Computed values

nickel technetium oxide (NiTc₂O₈) (space group P3̄m1) by r2SCAN+U => calculated density 3.67 g cm⁻³, energy relative to competing phases -107 meV/atom
aluminum telluride (Al₇Te₁₀) (space group R32), biaxial ε∥ = -0.5%, (101̄0) plane by DFT (LDA) (remark: doubtful: the k-points may have missed a band edge, or a crossing of bands) => me* 0.61 m_0
CuFe₂O₂F₄ (space group P4₂/mnm) by DFT-r2SCAN => largest site-resolved magnetic moment 3.84 μ_B, Js 0.00 T, ferromagnetic stabilization energy relative to the lowest competing magnetic order -32 meV per magnetic atom
HfSiC₂ (space group P3m1), biaxial ε∥ = +0.8%, (0001) plane by optB88-vdW => direction-averaged hole mass mh (harmonic mean) 1.296 m_0, strain-induced change in total energy 1.405 meV/atom, average in-plane normal stress (+ tensile, − compressive) 2.133 GPa
AuAg2In (space group P-3m1) by DFT-r2SCAN => frequency of the lowest Γ-point optical mode (negative values denote imaginary frequencies) 45.79 1/cm, phonon-limited basal-plane resistivity at 300 K 6.846 μΩ-cm, c-axis ρe-ph at 300 K 8.646 μΩ-cm, λep 0.417, conduction-electron mean free path at 300 K 13.54 nm
LiCdBS₃ (space group Cc) by DFT-HSE06 => calculated energy band gap 3.86 eV
titanium tantalum nitride (Ti₃Ta₂N₆) (space group C2/m) by DFT-r2SCAN => volume per atom 10.5 A^3/atom
tantalum tungsten carbide (TaWC₂) (space group P6̄m2) by DFT-PBE => DOS near EF (about ±0.2 eV) 0.413 states/eV per atom
NiO (nickel monoxide) (space group P6₃/mmc) by DFT-HSE06 => magnetization M 0.00 μB per atom
tantalum niobium nitride (TaNbN) (space group P4/nmm) by DFT-PBEsol => lattice constant a 3.120 Å, lattice parameter c 7.924 Å, calculated density 12.40 g cm⁻³, avg. NN distance rNN 2.203 Å
YGaN2 (space group P3m1), -2% biaxial strain in the (0001) plane by DFT-PBEsol => me* 0.16 m_0
NaNGeO (space group R3m) by LAK => me* 0.35 m_0
rutile magnesium difluoride, under 4 GPa pressure by DFT-PBEsol => frequency of the lowest Γ-point optical mode (negative values denote imaginary frequencies) 61.89 1/cm, orientation-averaged phonon thermal conductivity at 300 K 21.37 W m⁻¹ K⁻¹, basal-plane (⊥ c) lattice thermal conductivity at T = 300 K 17.84 W m⁻¹ K⁻¹, κph ∥ c at 300 K 28.43 W m⁻¹ K⁻¹, κl,avg (300 K, no isotope scattering) 21.65 W m⁻¹ K⁻¹; vs expt.: MgF2 (P42/mnm) at ambient pressure: thermal conductivity 14.7 W/(m K) (ceramic, 300 K, hot pressed), thermal conductivity 21 W/(m K) (single crystal, in the basal plane), thermal conductivity 30 W/(m K) (single crystal, along c)
cesium lutetium sulfide (CsLuS₂) (space group P6₃/mmc) by DFT-r2SCAN => calculated energy band gap 2.51 eV
ICl₃ (iodine(III) chloride) (space group P1̄) by r2SCAN+rVV10 with independent particles and HSE06's gap => high-frequency dielectric constant ε∞ in the independent-particle approximation 4.94, spread of the absorption onset energy E_onset between polarisations 0.37 eV, photovoltaic efficiency limit for an absorber thickness of 500 nm 3.8 %, optical absorption coefficient α at 589 nm 0.00 per μm
VRuPd₂ intermetallic (space group P4/mmm) by DFT-r2SCAN => volume per atom 14.1 A^3/atom